Simulation summary

At the GGA-PBEsol level, Y3Mg2Tl (P-3m1) shows a volume of 26.1 Å³/atom.